Computed values

LAK run on Pt4Sn (I4/m) finished: volume of the unit cell (Z = 2) = 169.2 Å³
BEEF-vdW run on TiOBr (Pmmn) finished: cell volume V = 121.3 Å³, number of atoms in the cell = 6, volume per atom = 20.22 Å³
DFT-r2SCAN run on LaNi2Ge (Pmma) finished: unit cell volume = 142.9 Å³, number of formula units Z = 2
DFT-r2SCAN run on CdZn2HgSe3Te (Cc) finished: cell volume V = 873.9 Å³, number of formula units Z = 4, volume per atom = 27.31 Å³